Task: estimate the r2SCAN+rVV10 result for Ba4InO [Cmcm].
Answer: electric field gradient Vzz at In 6.81 ×10²¹ V/m², electric field gradient asymmetry η at the indium nucleus 0.17, unsigned quadrupole coupling constant (QCC) of In 127 MHz, highest pure quadrupole resonance frequency of indium 21.1 MHz, electric field gradient Vzz at O 0.82 ×10²¹ V/m² and electric field gradient asymmetry η at the oxygen nucleus 0.35

Task: estimate the r2SCAN result for NbCoRuGa [F-43m].
Answer: ε2^inter(3 eV) 32 and ε2^inter(5 eV) 12

Task: estimate the r2SCAN result for CoRh2Pt6 [C2/m].
Answer: net magnetization 0.00 Bohr magnetons per atom

Q: What does HSE06 give for a CdTe(100) [F-43m]/CdZnTe2(001) [P-4m2] [zincblende (100)] junction, lattice match 4 (remark: not checked against measurements)?
A: The hole barrier from CdTe into CdZnTe2 is -0.11 eV and the electron barrier from CdZnTe2 into CdTe is -0.35 eV.